DFT results

r²SCAN predicts that ordered Ge0.8Si0.2C (Cm, #8) (+1.5% uniaxial strain along [010], other dimensions held) (remark: doubtful) has an electronic density of states near the Fermi level (within about 0.2 eV) of 0.078 states/eV per atom. HSE06 predicts that Mg4TaAg5 (P4/mmm, #123) has an electronic density of states near the Fermi level (within about 0.2 eV) of 0.298 states/eV per atom. r²SCAN gives tungsten phosphide (WP) (P63/mmc, #194) an electronic density of states near the Fermi level (within about 0.2 eV) of 0.775 states/eV per atom. rVV10 gives niobium disulfide (NbS2) (R-3m, #166) (+1.2% biaxial strain in the (0001) plane) an electronic density of states near the Fermi level (within about 0.2 eV) of 0.703 states/eV per atom, an average vF of 3.885 10⁵ m/s, a ΔE vs. the undeformed cell of 3.076 meV/atom and an average in-plane normal stress (+ tensile, − compressive) of 1.933 GPa. HSE06 predicts that Pb3Ge7 (R3m, #160) (on the lattice of Sn3Ge7) has an electronic density of states near the Fermi level (within about 0.2 eV) of 0.134 states/eV per atom. SCAN+rVV10 gives AuCu3-type PuAl3 (remark: not the ground state) an electronic density of states near the Fermi level (within about 0.2 eV) of 1.960 states/eV per atom, an average vF of 1.344 10⁵ m/s, a near-EF spin polarization of 80.01 % and a largest on-site spin moment of 5.257 Bohr magnetons. mBEEF predicts that TaPt (P4/nmm, #129) has an electronic density of states near the Fermi level (within about 0.2 eV) of 0.451 states/eV per atom and an average vF of 5.443 10⁵ m/s. TM predicts that CuInSn (C2/m, #12) (on the lattice of AuInSn) has an electronic density of states near the Fermi level (within about 0.2 eV) of 0.472 states/eV per atom. HSE06 gives TiNbRu3Al (Amm2, #38) an electronic density of states near the Fermi level (within about 0.2 eV) of 0.116 states/eV per atom. mTASK predicts that InAl4NSb4 (R3m) has an electronic density of states near the Fermi level (within about 0.2 eV) of 0.065 states/eV per atom. r²SCAN gives Zr2TiNb6 (Fmmm, #69) (at 3 GPa) an electronic density of states near the Fermi level (within about 0.2 eV) of 1.491 states/eV per atom. HSE06 predicts that the (1 0 0) YMnSiN surface (P4/nmm, #129) (5.4 Å film) has an electronic density of states near the Fermi level (within about 0.2 eV) of 0.282 states/eV per atom, a near-EF spin polarization of 43.70 % and a largest on-site spin moment of 3.640 Bohr magnetons. AM05 predicts that CuGaW2O6 (R3) has an electronic density of states near the Fermi level (within about 0.2 eV) of 0.513 states/eV per atom. BLYP predicts that Ir2RhAl3 (Cmmm, #65) has an electronic density of states near the Fermi level (within about 0.2 eV) of 0.399 states/eV per atom. HSE06 predicts that CuSc2O (R3m, #160) (+3% biaxial strain in the (0001) plane, other dimensions held) has an electronic density of states near the Fermi level (within about 0.2 eV) of 0.543 states/eV per atom, an average vF of 2.806 10⁵ m/s, a ΔE vs. the undeformed cell of 20.63 meV/atom and an average in-plane normal stress (+ tensile, − compressive) of 6.948 GPa. HSEsol gives BaMgAl (I4/mmm, #139) (-2% uniaxial strain along [110]) an electronic density of states near the Fermi level (within about 0.2 eV) of 0.545 states/eV per atom, a ΔE vs. the undeformed cell of 1.824 meV/atom and a σ_uniaxial (tensile > 0) of -1.020 GPa. SCAN gives LaTiPt2Al (I-4m2) an electronic density of states near the Fermi level (within about 0.2 eV) of 0.981 states/eV per atom. PBEsol predicts that the (1 1 0) RhNi4Al5 surface (P4/mmm, #123) (4.1 Å film) has an electronic density of states near the Fermi level (within about 0.2 eV) of 0.694 states/eV per atom. HSE06 predicts that Hf2GaC (P63/mmc) has an electronic density of states near the Fermi level (within about 0.2 eV) of 0.235 states/eV per atom. r²SCAN gives WAs (I41md, #109) (on the lattice of WP) an electronic density of states near the Fermi level (within about 0.2 eV) of 0.513 states/eV per atom and an average vF of 4.842 10⁵ m/s. LDA gives Ta3CrW2C3 (P3m1, #156) (on the lattice of Ta3NbW2C3) an electronic density of states near the Fermi level (within about 0.2 eV) of 0.445 states/eV per atom. HSE12s gives MnCoNbSi2 (I-4m2, #119) (on the lattice of MnCoZrSi2) an electronic density of states near the Fermi level (within about 0.2 eV) of 0.246 states/eV per atom, a near-EF spin polarization of -41.55 % and a largest on-site spin moment of 3.643 Bohr magnetons. LDA gives a sheet of Hf2Se3Te (Pm) (2 layers) an electronic density of states near the Fermi level (within about 0.2 eV) of 0.121 states/eV per atom. LDA predicts that RuCuBi2O6 (R3, #146) (remark: not the ground state) has an electronic density of states near the Fermi level (within about 0.2 eV) of 0.749 states/eV per atom, a near-EF spin polarization of -5.16 % and a largest on-site spin moment of 0.327 Bohr magnetons.